We ran r2SCAN on ordered BaAg2Sn1.5Ge0.5 (space group P-4m2) and found that its energy above hull is 57 meV/atom, its cohesive energy is 3.28 eV/atom, its states at Fermi level is 0.45 per eV per atom, its unenhanced Sommerfeld coefficient is 5.35 mJ/(mol K²), its density is 7.22 g/cm³ and its formation energy with spin-orbit coupling is -0.363 eV/atom. When Ca2Ir2GaAl (space group Ibam) is calculated with r2SCAN, the energy above hull is 63 meV/atom, the cohesive energy is 4.82 eV/atom, the states at Fermi level is 0.40 per eV per atom, the unenhanced Sommerfeld coefficient is 5.70 mJ/(mol K²), the density is 7.66 g/cm³ and the formation energy with spin-orbit coupling is -0.651 eV/atom. When Ta3VW (space group C2/m) is calculated with r2SCAN, the energy above hull is 59 meV/atom, the cohesive energy is 7.35 eV/atom, the states at Fermi level is 0.81 per eV per atom, the unenhanced Sommerfeld coefficient is 9.55 mJ/(mol K²), the density is 15.32 g/cm³ and the formation energy with spin-orbit coupling is -0.044 eV/atom. When GaY2Zn5 (space group Cmcm) is calculated with r2SCAN, the energy above hull is 9 meV/atom, the cohesive energy is 2.78 eV/atom, the states at Fermi level is 0.45 per eV per atom, the unenhanced Sommerfeld coefficient is 8.56 mJ/(mol K²) and the density is 6.45 g/cm³. We ran r2SCAN on Sr2Tc2Ge2N (space group C2/m) and found that its energy above hull is 0.0 meV/atom, its cohesive energy is 4.71 eV/atom, its states at Fermi level is 0.44 per eV per atom, its unenhanced Sommerfeld coefficient is 7.21 mJ/(mol K²) and its density is 6.20 g/cm³. We ran r2SCAN on La4PtGa (space group P21/m) and found that its energy above hull is 77 meV/atom, its cohesive energy is 4.68 eV/atom, its states at Fermi level is 0.95 per eV per atom, its unenhanced Sommerfeld coefficient is 13.44 mJ/(mol K²), its density is 7.20 g/cm³ and its formation energy with spin-orbit coupling is -0.632 eV/atom. We ran r2SCAN on As4W3 (space group C2/m) and found that its energy above hull is 78 meV/atom, its cohesive energy is 5.07 eV/atom, its states at Fermi level is 0.45 per eV per atom, its unenhanced Sommerfeld coefficient is 7.35 mJ/(mol K²), its density is 11.53 g/cm³ and its formation energy with spin-orbit coupling is -0.002 eV/atom. We ran r2SCAN on Ga6TaV5 (space group P2/m) and found that its energy above hull is 53 meV/atom, its cohesive energy is 4.29 eV/atom, its states at Fermi level is 0.49 per eV per atom, its unenhanced Sommerfeld coefficient is 13.8 mJ/(mol K²), its density is 8.06 g/cm³ and its formation energy with spin-orbit coupling is -0.257 eV/atom. We ran r2SCAN on Hf3Ni4Sc (space group Pm) and found that its energy above hull is 12 meV/atom, its cohesive energy is 5.70 eV/atom, its states at Fermi level is 0.66 per eV per atom, its unenhanced Sommerfeld coefficient is 12.48 mJ/(mol K²), its density is 10.52 g/cm³ and its formation energy with spin-orbit coupling is -0.486 eV/atom. We ran r2SCAN on La3Ru2Zn4 (space group C2/m) and found that its energy above hull is 67 meV/atom, its cohesive energy is 3.68 eV/atom, its states at Fermi level is 0.55 per eV per atom, its unenhanced Sommerfeld coefficient is 11.61 mJ/(mol K²) and its density is 7.35 g/cm³. When Ag5Pd6Sb (space group Immm) is calculated with r2SCAN, the energy above hull is 0.0 meV/atom, the cohesive energy is 3.65 eV/atom, the states at Fermi level is 0.26 per eV per atom, the unenhanced Sommerfeld coefficient is 7.4 mJ/(mol K²), the density is 10.98 g/cm³ and the formation energy with spin-orbit coupling is -0.193 eV/atom. We ran r2SCAN on BCuSc (space group Cmcm) and found that its energy above hull is 68 meV/atom, its cohesive energy is 5.21 eV/atom, its states at Fermi level is 0.31 per eV per atom, its unenhanced Sommerfeld coefficient is 2.22 mJ/(mol K²) and its density is 5.29 g/cm³. When P2Th (space group Pnma) is calculated with r2SCAN, the energy above hull is 29 meV/atom, the cohesive energy is 5.48 eV/atom, the states at Fermi level is 0.11 per eV per atom, the unenhanced Sommerfeld coefficient is 0.75 mJ/(mol K²), the density is 7.39 g/cm³ and the formation energy with spin-orbit coupling is -1.239 eV/atom. We ran r2SCAN on CuPd6Pt2 (space group C2/m) and found that its energy above hull is 74 meV/atom, its cohesive energy is 4.41 eV/atom, its states at Fermi level is 1.23 per eV per atom, its unenhanced Sommerfeld coefficient is 26.19 mJ/(mol K²), its density is 13.61 g/cm³ and its formation energy with spin-orbit coupling is 0.014 eV/atom. We ran r2SCAN on Y3Sc2Al3 (space group Immm) and found that its energy above hull is 39 meV/atom, its cohesive energy is 4.25 eV/atom, its states at Fermi level is 0.65 per eV per atom, its unenhanced Sommerfeld coefficient is 12.24 mJ/(mol K²) and its density is 3.81 g/cm³. When CuZn (space group C2/m) is calculated with r2SCAN, the energy above hull is 18 meV/atom, the cohesive energy is 2.78 eV/atom, the states at Fermi level is 0.25 per eV per atom, the unenhanced Sommerfeld coefficient is 1.16 mJ/(mol K²) and the density is 8.58 g/cm³. When CuZn (zhanghengite, Pm-3m) is measured, the density is 8.32 g/cm³ (calculated from X-ray cell).